First-principles data

Ge28S56Se16 glass was studied in r2SCAN+rVV10 (remark: a learned potential made the glass), where its vibrational entropy at 300 K equals 3.94 k_B per atom and its ZPE equals 40.1 meV atom⁻¹. Within PBEsol+DMFT, Al6 Co1 Cu3 Ni2 (space group #6) is found to have a Sommerfeld coefficient γ of 11.59 mJ/(mol K²). Y6Zn23 (space group Fm-3m) was studied in r2SCAN, where its E above hull equals 19 meV atom⁻¹, its cohesive energy of the solid equals 2.38 eV atom⁻¹, its DOS(E_F) equals 0.31 per eV per atom, its unrenormalized Sommerfeld coefficient γ_0 equals 21.2 mJ/(mol K²) and its mass per unit volume equals 6.82 g/cm3. Within r2SCAN, harmonic, at constant volume, Ag1 Sb2 Y1 (space group #129) is found to have a harmonic heat capacity C_V at 298 K (r2SCAN) of 97.6 J/(mol K). Within r2SCAN, Al2 Ir3 La1 (space group #191) is found to have an E above hull of 40 meV atom⁻¹, a cohesive energy of the solid of 6.33 eV atom⁻¹, a DOS(E_F) of 0.58 per eV per atom, an unrenormalized Sommerfeld coefficient γ_0 of 8.22 mJ/(mol K²), a mass per unit volume of 12.14 g/cm3 and a heat of formation with spin-orbit effects included of -0.905 eV atom⁻¹. MgTeO4 (space group Cmmm) was studied in r2SCAN, where its vibrational contribution to the entropy at 50 K equals 3.6 J/(mol K), its vibrational contribution to the entropy at 100 K equals 17.4 J/(mol K), its vibrational contribution to the entropy at 200 K equals 55.8 J/(mol K), its vibrational contribution to the entropy at 298 K equals 93.0 J/(mol K), its vibrational contribution to the entropy at 600 K equals 178.8 J/(mol K) and its vibrational contribution to the entropy at 1000 K equals 250.8 J/(mol K). Within r2SCAN+rVV10, La2 Se3 Y1 (space group #164) is found to have an E above hull of 2 meV atom⁻¹, a cohesive energy of the solid of 5.68 eV atom⁻¹, a DOS(E_F) of 0.57 per eV per atom, an unrenormalized Sommerfeld coefficient γ_0 of 8.10 mJ/(mol K²) and a mass per unit volume of 6.29 g/cm3. A slab cut parallel to the (101) plane of Cu2 V1 (approximately 10 Å thick, {331} in cubic notation) was studied in PBEsol+DMFT, where its Sommerfeld coefficient γ equals 10.800 mJ/(mol K²). Ti3Pd13 (space group P-6m2) (on the lattice of Ti3Ni13) was studied in PBEsol+DMFT (remark: doubtful: differences from other cells or methods may come from unequal k-meshes, smearings or other settings), where its Sommerfeld coefficient γ equals 28.18 mJ/(mol K²). Al2 Fe1 N3 (space group #119) was studied in r2SCAN, quasi-harmonic to first order, at constant pressure, with the electrons' part, if any, where its C_p(300 K) from r2SCAN equals 97.8 J/(mol K). Al5 S21 Y9 (space group #146) was studied in r2SCAN, quasi-harmonic to first order, at constant pressure, with the electrons' part, if any, where its C_p(300 K) from r2SCAN equals 788 J/(mol K). B6 Fe1 Lu2 (space group #55) was studied in r2SCAN, where its E above hull equals 0.0 meV atom⁻¹, its cohesive energy of the solid equals 6.30 eV atom⁻¹, its DOS(E_F) equals 0.14 per eV per atom, its unrenormalized Sommerfeld coefficient γ_0 equals 3.06 mJ/(mol K²) and its mass per unit volume equals 8.99 g/cm3.